MoGa2Si (I-4) by DFT-r2SCAN -> unit cell volume (Z = 40) 2770 Å³, volume per atom 17.31 Å³
Cu$_2$InGaTe$_4$ (I$\bar{4}$2m, tetragonal) by PBEsol+D3(BJ) -> unit cell volume (16 atoms) 433.5 Å³, volume per atom 27.10 Å³